1. CrI6InTl2 (space group R-3): r2SCAN magnetic moment 0.00 μ_B/atom
2. LiThGeF7 (space group P1): r2SCAN magnetic moment 0.00 μ_B/atom
3. BiCu3S8 (space group R-3): r2SCAN+rVV10 magnetic moment 0.00 μ_B/atom
4. CuSb4Sc4 (space group P-43m): r2SCAN magnetic moment 0.00 μ_B/atom
5. Al2As2Cs2O7 (space group Imm2): r2SCAN magnetic moment 0.00 μ_B/atom
6. AgAlHg2S4 (space group I-4): r2SCAN+rVV10 magnetic moment 0.00 μ_B/atom
7. Ge3Hf2Ta3Yb (space group I4/mmm): r2SCAN magnetic moment 0.00 μ_B/atom
8. Cu2I3Tl (space group Cmcm): r2SCAN+rVV10 magnetic moment 0.00 μ_B/atom
9. W2Re2C3 (space group R-3m): r2SCAN magnetic moment 0.00 μ_B/atom
10. Pd6PmZn (space group Fm-3m): r2SCAN (remark: 4f moments left out) magnetic moment 0.00 μ_B/atom
11. ScPtSi (space group Pnma): r2SCAN magnetic moment 0.00 μ_B/atom
12. Br2C4Y3 (space group C2/m): r2SCAN+rVV10 magnetic moment 0.00 μ_B/atom